{"compound": "hexagonal AlSc2", "space_group": "P6_3/mmc", "method": "LDA", "M_tot [μB per formula unit]": 0.00}
{"compound": "Ti2Ge3Si", "space_group": "C2221", "method": "PBEsol", "M_tot [μB per formula unit]": 0.00}
{"compound": "orthorhombic CdMg2Te3", "space_group": "Pnnm", "method": "r2SCAN+rVV10", "M_tot [μB per formula unit]": 0.00}
{"compound": "tetragonal Bi2TmO4I", "space_group": "P4/mmm", "method": "r2SCAN+rVV10", "remark": "4f moments left out", "M_tot [μB per formula unit]": 0.00}
{"compound": "CaYMn2O6", "space_group": "Pmn21", "method": "r2SCAN+U", "M_tot [μB per formula unit]": 7.0}
{"compound": "tetragonal Pt4SeS3", "space_group": "I-42m", "method": "r²SCAN", "M_tot [μB per formula unit]": 0.00}
{"compound": "CsVF3", "space_group": "P63mc", "method": "r2SCAN+U", "M_tot [μB per formula unit]": 0.00}
{"compound": "monoclinic Cs3HTe2", "space_group": "P2_1/c", "method": "r2SCAN+rVV10", "M_tot [μB per formula unit]": 0.00}
{"compound": "tetragonal ZnEuH4", "space_group": "I4_1/a", "method": "r²SCAN", "M_tot [μB per formula unit]": 7.00}
{"compound": "Mn3Cr7FeSi5", "space_group": "R3m", "method": "PBEsol", "remark": "doubtful; another spin order may be lower", "M_tot [μB per formula unit]": 2.11}
{"compound": "rhombohedral Ho5S4", "space_group": "R-3m", "method": "r²SCAN", "remark": "4f moments left out; the magnetic order is undecided", "M_tot [μB per formula unit]": 0.00}
{"compound": "hexagonal Cu2Ti2P3", "space_group": "P6_3/mmc", "method": "r²SCAN", "M_tot [μB per formula unit]": 0.00}
{"compound": "hexagonal RaCaCO3F2", "space_group": "P6_3/mmc", "method": "r²SCAN", "M_tot [μB per formula unit]": 0.00}
{"compound": "monoclinic W4CrNbCN5", "space_group": "Pm", "method": "r2SCAN+rVV10", "remark": "another spin order may be lower", "M_tot [μB per formula unit]": 2.52}
{"compound": "monoclinic Zr4CaO9", "space_group": "C2/m", "method": "r²SCAN", "M_tot [μB per formula unit]": 0.00}
{"compound": "tetragonal Zn4NdBa3", "space_group": "P4/mmm", "method": "mBEEF", "remark": "another spin order may be lower", "M_tot [μB per formula unit]": 4.20}